When CaMg2Sb2(0001) [P-3m1] with a Na(110) [Im-3m] overlayer is calculated with r²SCAN+rVV10, the minimum distance across the interface d_min is 3.16 angstrom and the interface dipole barrier is 0.153 eV.
We ran r²SCAN+rVV10 with HSE06 band edges on a MoTe2/PdSe2 van der Waals heterostructure (remark: this method failed a lab check: barrier for holes) and found that its valence band offset ΔEv (positive if lower in MoTe2) is -0.805 eV.
We ran Boltzmann equation in the hybrid HSE06 on rhombohedral As2BaNi2O8 (space group R-3) (remark: without scattering by spins) and found that its κL,max/κL,min at 300 K (HSE06, BTE) is 2.29, its lattice contribution to the thermal conductivity at 300 K, minimized over direction (Boltzmann equation, HSE06 hybrid functional) is 1.21 W/mK and its average lattice thermal conductivity at 300 K (HSE06) is 2.3 W/mK.
We ran DFT-r2SCAN on monoclinic CaHf5N6 (space group C2/m) and found that its L* value is 94, its a* value is -10, its yellowness (b*) is 31 and its C* is 33.
We ran HISS+SOC on ScAlO3 (space group Pmc21) (on the lattice of YAlO3) and found that its theoretical lowest direct bandgap is 6.102 eV.
When a sheet of In5GaSe3S3 (space group Cm) (1 layer) is calculated with MACE-MPA-0+D3(BJ) (machine-learned potential), the cleavage energy is 0.29 J m⁻².
When trigonal Al2Mg2Se5 (space group P-3m1) is calculated with rVV10, the lowest optical-branch frequency at the BZ center (negative for an imaginary mode) is 35.60 cm-1.
When orthorhombic CaSn2 (space group Cmmm) is calculated with DFT-r2SCAN, the interband imaginary permittivity ε″ at 3 eV is 9.0 and the interband imaginary permittivity ε″ at 5 eV is 4.4.
We ran DFT-r2SCAN on rhombohedral Co2Ga5Mn (space group R-3m) and found that its maximum magnetic moment on an individual atom is 3.42 μ_B, its saturation magnetisation μ_0M_s is 0.16 T, its abs(P(EF)) is 28 % and its E(lowest non-FM order) − E(FM) is 22 meV per magnetic atom.
We ran r²SCAN+rVV10 and r²SCAN on rhombohedral InSeTeY (space group R3m) and found that its electron Fröhlich parameter αe is 1.50, its electron polaron binding energy Ep is 30 meV, its electron polaron effective mass is 0.96 m0, its Fröhlich α (holes) is 0.814, its Eb (hole polaron) is 16 meV and its effective mass of the hole polaron is 0.26 m0.
We ran DFT-r2SCAN on monoclinic sodium hexathiohypodiphosphate (Na4P2S6) (space group C2/m) (at 300 K) and found that its phonon thermal conductivity (κph) is 1.3 W/mK, its lattice contribution to thermal conductivity in the isotopically pure limit is 1.3 W/mK, its lattice thermal conductivity of a polycrystal with 100 nm grains is 1.1 W/mK, its thermal diffusivity α (lattice only) is 0.83 mm²/s, its CV per unit volume is 1.60 MJ/(m³ K) and its anharmonic phonon linewidth as a percentage of phonon frequency (weighted by heat capacity) is 3.8.
We ran r²SCAN+U on rhombohedral BaCr2NiO8 (space group R-3) (at 300 K) and found that its κL,a is 3.1 W/mK, its κL along b is 3.1 W/mK and its c-axis lattice thermal conductivity is 1.9 W/mK.